Simulation summary

1. thallium titanium fluoride (TlTi2F7) (space group Cmmm): r²SCAN+U density ρ 5.22 g/cm3, formation energy per atom including spin-orbit coupling -3.329 eV atom⁻¹
2. Mn8CuAl3B8 (space group P2/m): r²SCAN density ρ 5.76 g/cm3, E_compound − E_competing phases 59 meV/atom, atomisation energy per atom 4.85 eV atom⁻¹, total density of states (TDOS) at EF 0.40 per eV per atom
3. hexagonal Mn5Si3: r²SCAN density ρ 5.89 g/cm3, E_compound − E_competing phases -60 meV/atom, atomisation energy per atom 4.15 eV atom⁻¹, total density of states (TDOS) at EF 0.35 per eV per atom [lab value: density 6.02 g/cm³ (hexagonal, theoretical density)]
4. lithium calcium nickel oxide (LiCa6Ni3O12) (space group C2): r²SCAN density ρ 4.18 g/cm3, atomisation energy per atom 5.16 eV atom⁻¹
5. Ca3WO6 (space group R-3): r²SCAN density ρ 4.79 g/cm3, E_compound − E_competing phases -54 meV/atom, atomisation energy per atom 6.19 eV atom⁻¹
6. PbGe3Te4 (space group R3m): r²SCAN+rVV10 density ρ 6.46 g/cm3, E_compound − E_competing phases 61 meV/atom, atomisation energy per atom 3.28 eV atom⁻¹
7. strontium cobalt indium oxide (Sr2CoIn2O6) (space group C2/m): r²SCAN density ρ 5.526 g/cm3, mean nearest-neighbour (NN) spacing 2.070 angstrom, a-axis lattice constant 9.826 angstrom, length of lattice vector b 6.143 angstrom, unit-cell parameter c 6.092 angstrom, angle β between the conventional lattice vectors a and c 113.8 degrees
8. Mn5Rh6Ga (space group Cmmm): r²SCAN density ρ 9.58 g/cm3, E_compound − E_competing phases -2 meV/atom, atomisation energy per atom 4.81 eV atom⁻¹, total density of states (TDOS) at EF 0.51 per eV per atom
9. CuIn3P2Te2 (space group P-4m2): r²SCAN density ρ 5.39 g/cm3, E_compound − E_competing phases 12 meV/atom, atomisation energy per atom 3.16 eV atom⁻¹
10. Ni14RuZn5N4 (space group P4/m): r²SCAN density ρ 8.52 g/cm3, E_compound − E_competing phases 33 meV/atom, atomisation energy per atom 4.22 eV atom⁻¹, total density of states (TDOS) at EF 0.54 per eV per atom
11. titanium vanadium carbide (TiVC2) (space group R-3m): DFT-LDA density ρ 5.63 g/cm3, E_compound − E_competing phases 16 meV/atom, total density of states (TDOS) at EF 0.37 per eV per atom
12. Ba2Fe11Ge2O22 (space group P-3m1): r²SCAN+U density ρ 5.41 g/cm3
13. gadolinium zirconium oxide (GdZrO4) (space group P-1): r²SCAN density ρ 6.91 g/cm3, E_compound − E_competing phases 79 meV/atom, atomisation energy per atom 6.89 eV atom⁻¹
14. ZrTi2Bi (space group Cmcm): r²SCAN density ρ 7.86 g/cm3, E_compound − E_competing phases -47 meV/atom, atomisation energy per atom 4.65 eV atom⁻¹, total density of states (TDOS) at EF 0.53 per eV per atom
15. a-Sn15Zn13.1Ga11.5O60.4: r²SCAN+rVV10 (remark: a learned potential made the glass) density ρ 6.042 g/cm3, Young's modulus E 123.029 GPa, average cation coordination 5.092, average distance between bonded atoms 2.006 angstrom, formation energy -1.784 eV atom⁻¹
16. Rb2Zn2P2Cl (space group I4/mmm): GGA-PBEsol density ρ 3.98 g/cm3, E_compound − E_competing phases 59 meV/atom, total density of states (TDOS) at EF 0.17 per eV per atom